{"compound": "hexagonal BaZnGe", "space_group": "P6₃/mmc", "method": "r2SCAN", "theoretical density at a temperature of 300 K [g cm⁻³]": 5.44, "static bulk modulus [GPa]": 45, "volumetric elastic modulus at 0 K [GPa]": 45, "volumetric elastic modulus at 300 K [GPa]": 43, "heat capacity at constant pressure (T = 300 K) [J/(mol K)]": 74.7, "specific heat (300 K) [J/g·K]": 0.271}
{"compound": "tetragonal TaMo₂Cr", "space_group": "P4mm", "method": "r2SCAN", "E_above_hull [meV/atom]": 147, "cohesive energy of the solid [eV per atom]": 5.67, "N(EF) [per eV per atom]": 0.45, "bare electronic specific heat coefficient γ [mJ/(mol K²)]": 4.24, "D_calc [g cm⁻³]": 11.61, "heat of formation with spin-orbit effects included [eV per atom]": 0.007}
{"compound": "orthorhombic VAl₂Fe", "space_group": "Fmmm", "method": "PBEsol+DMFT", "γel [mJ/(mol K²)]": 50.68}
{"compound": "rhombohedral AlSnPo", "space_group": "R3̄m", "method": "r2SCAN+rVV10", "E_above_hull [meV/atom]": 23, "cohesive energy of the solid [eV per atom]": 3.35, "N(EF) [per eV per atom]": 0.007, "bare electronic specific heat coefficient γ [mJ/(mol K²)]": 0.051, "D_calc [g cm⁻³]": 5.75, "heat of formation with spin-orbit effects included [eV per atom]": -0.066}
{"compound": "monoclinic Er(SeO₃)F", "space_group": "P2₁/c", "method": "r2SCAN", "vibrational entropy S_vib at T = 50 K [J/(mol K)]": 10.8, "vibrational entropy S_vib at T = 100 K [J/(mol K)]": 37.8, "vibrational entropy S_vib at T = 200 K [J/(mol K)]": 91.2, "vibrational entropy S_vib at T = 298 K [J/(mol K)]": 133.8, "vibrational entropy S_vib at T = 600 K [J/(mol K)]": 224.4, "vibrational entropy S_vib at T = 1000 K [J/(mol K)]": 297.6}
{"compound": "monoclinic La₂IrPt", "space_group": "P2₁/m", "method": "r2SCAN", "E_above_hull [meV/atom]": 10, "cohesive energy of the solid [eV per atom]": 6.20, "N(EF) [per eV per atom]": 0.48, "bare electronic specific heat coefficient γ [mJ/(mol K²)]": 4.52, "D_calc [g cm⁻³]": 11.21, "heat of formation with spin-orbit effects included [eV per atom]": -0.992}
{"compound": "NaCl-type tin arsenide (SnAs)", "method": "r2SCAN, harmonic", "edge wavenumber ratio ν_high/ν_low for the first gap in the r2SCAN lattice vibration spectrum (1 in the absence of a gap)": 1, "E_ZPE (r2SCAN) [meV/atom]": 20.4, "vibrational entropy S_vib at 298 K (r2SCAN) [J/(mol K)]": 84.8}
{"compound": "Ti4V9Al11", "space_group": "Cmmm", "method": "r2SCAN", "E_above_hull [meV/atom]": 93, "cohesive energy of the solid [eV per atom]": 4.46, "N(EF) [per eV per atom]": 0.55, "bare electronic specific heat coefficient γ [mJ/(mol K²)]": 31.0, "D_calc [g cm⁻³]": 4.34}
{"compound": "orthorhombic Ti₃BiN", "space_group": "Cmcm", "method": "r2SCAN", "E_above_hull [meV/atom]": 51, "cohesive energy of the solid [eV per atom]": 5.15, "N(EF) [per eV per atom]": 0.72, "bare electronic specific heat coefficient γ [mJ/(mol K²)]": 8.50, "D_calc [g cm⁻³]": 7.60, "heat of formation with spin-orbit effects included [eV per atom]": -0.903}
{"compound": "orthorhombic Ag₃SnCl₈", "space_group": "C222", "method": "r2SCAN+rVV10", "vibrational entropy S_vib at T = 50 K [J/(mol K)]": 86, "vibrational entropy S_vib at T = 100 K [J/(mol K)]": 202, "vibrational entropy S_vib at T = 200 K [J/(mol K)]": 370, "vibrational entropy S_vib at T = 298 K [J/(mol K)]": 480, "vibrational entropy S_vib at T = 600 K [J/(mol K)]": 684, "vibrational entropy S_vib at T = 1000 K [J/(mol K)]": 835}
{"compound": "Y2Cu3Zn", "space_group": "Cm", "method": "r2SCAN", "E_above_hull [meV/atom]": 6, "cohesive energy of the solid [eV per atom]": 3.86, "N(EF) [per eV per atom]": 0.64, "bare electronic specific heat coefficient γ [mJ/(mol K²)]": 9.00, "D_calc [g cm⁻³]": 6.65}
{"compound": "orthorhombic Pd₁₄AuSn", "space_group": "Amm2", "method": "r2SCAN", "E_above_hull [meV/atom]": 40, "cohesive energy of the solid [eV per atom]": 4.12, "N(EF) [per eV per atom]": 1.19, "bare electronic specific heat coefficient γ [mJ/(mol K²)]": 44.8, "D_calc [g cm⁻³]": 12.17, "heat of formation with spin-orbit effects included [eV per atom]": -0.112}
{"compound": "orthorhombic BaReH₉ (barium nonahydridorhenate)", "space_group": "Cmcm", "method": "r2SCAN", "vibrational entropy S_vib at T = 50 K [J/(mol K)]": 24, "vibrational entropy S_vib at T = 100 K [J/(mol K)]": 55, "vibrational entropy S_vib at T = 200 K [J/(mol K)]": 103, "vibrational entropy S_vib at T = 298 K [J/(mol K)]": 142, "vibrational entropy S_vib at T = 600 K [J/(mol K)]": 242, "vibrational entropy S_vib at T = 1000 K [J/(mol K)]": 344}
{"compound": "CaNbO3", "space_group": "Pnma", "method": "r2SCAN", "constant-volume heat capacity at 50 K [J/(mol K)]": 12.0, "constant-volume heat capacity at 100 K [J/(mol K)]": 40.5, "constant-volume heat capacity at 200 K [J/(mol K)]": 81.0, "constant-volume heat capacity at 298 K [J/(mol K)]": 100.0, "constant-volume heat capacity at 600 K [J/(mol K)]": 117.5, "constant-volume heat capacity at 1000 K [J/(mol K)]": 122.0}
{"compound": "monoclinic Y₈C₄O₃", "space_group": "C2/m", "method": "r2SCAN", "E_above_hull [meV/atom]": 37, "cohesive energy of the solid [eV per atom]": 6.41, "N(EF) [per eV per atom]": 0.22, "bare electronic specific heat coefficient γ [mJ/(mol K²)]": 8.0, "D_calc [g cm⁻³]": 5.39}
{"compound": "tetragonal Ta₂FeCoIr₂Zn₂", "space_group": "P4̄m2", "method": "r2SCAN", "E_above_hull [meV/atom]": 44, "cohesive energy of the solid [eV per atom]": 5.70, "N(EF) [per eV per atom]": 0.41, "bare electronic specific heat coefficient γ [mJ/(mol K²)]": 7.76, "D_calc [g cm⁻³]": 14.57, "heat of formation with spin-orbit effects included [eV per atom]": -0.394}
{"compound": "Ba3Ca5", "space_group": "R-3m", "method": "r2SCAN", "E_above_hull [meV/atom]": 36, "N(EF) [per eV per atom]": 0.84, "bare electronic specific heat coefficient γ [mJ/(mol K²)]": 15.84, "D_calc [g cm⁻³]": 2.51}
{"compound": "scheelite-type yttrium arsenate (YAsO4)", "method": "r2SCAN", "vibrational entropy S_vib at T = 50 K [J/(mol K)]": 4.2, "vibrational entropy S_vib at T = 100 K [J/(mol K)]": 21.6, "vibrational entropy S_vib at T = 200 K [J/(mol K)]": 64.8, "vibrational entropy S_vib at T = 298 K [J/(mol K)]": 103.2, "vibrational entropy S_vib at T = 600 K [J/(mol K)]": 190.2, "vibrational entropy S_vib at T = 1000 K [J/(mol K)]": 261.6}
{"compound": "a-SiO₂–B₂O₃–Y₂O₃ (67.5 mol% SiO₂, 23.8 mol% B₂O₃, 8.6 mol% Y₂O₃)", "method": "r2SCAN+rVV10", "remark": "a learned potential made the glass", "vibrational entropy S_vib at 300 K [k_B per atom]": 1.80, "zero-point energy per atom [meV/atom]": 107}
{"compound": "TaNbW4", "space_group": "P-3m1", "system": "(11-20) surface, 4.5 Å film", "method": "PBEsol+DMFT", "γel [mJ/(mol K²)]": 13.224}
{"compound": "tetragonal CaLa₂Au₃", "space_group": "P4/mmm", "method": "r2SCAN", "E_above_hull [meV/atom]": 55, "cohesive energy of the solid [eV per atom]": 4.20, "N(EF) [per eV per atom]": 0.69, "bare electronic specific heat coefficient γ [mJ/(mol K²)]": 9.78, "D_calc [g cm⁻³]": 9.71, "heat of formation with spin-orbit effects included [eV per atom]": -0.847}
{"compound": "tetragonal TaFeRhIr", "space_group": "I4̄m2", "method": "r2SCAN", "E_above_hull [meV/atom]": 23, "cohesive energy of the solid [eV per atom]": 6.78, "N(EF) [per eV per atom]": 0.41, "bare electronic specific heat coefficient γ [mJ/(mol K²)]": 3.84, "D_calc [g cm⁻³]": 15.25, "heat of formation with spin-orbit effects included [eV per atom]": -0.488}
{"compound": "orthorhombic NiRhGe₂", "space_group": "Pmc2₁", "method": "r2SCAN", "E_above_hull [meV/atom]": 0.0, "cohesive energy of the solid [eV per atom]": 4.88, "N(EF) [per eV per atom]": 0.36, "bare electronic specific heat coefficient γ [mJ/(mol K²)]": 3.36, "D_calc [g cm⁻³]": 8.96}
{"compound": "Rh2Ni", "space_group": "P-3m1", "system": "(10-10) surface, 4.6 Å film", "method": "PBEsol+DMFT", "γel [mJ/(mol K²)]": 23.811}